| Formula | Symmetry | Method | Result |
|---|---|---|---|
| La2MgO6Ti | P21/c | r²SCANh | unit cell volume 242.8 Å³; number of formula units Z 2 |
| CdMg3O4 | Cm | GGA-PBEsol | unit cell volume (32 atoms) 391.8 Å³ |
| C12Hf6KO6RbTi9 | P312 | GGA-PBEsol | unit cell volume (Z = 1) 420.0 Å³ |
| Ba2CaSb2Sc | P-4m2 | r²SCAN-L | unit cell volume 208.5 Å³; number of formula units Z 1 |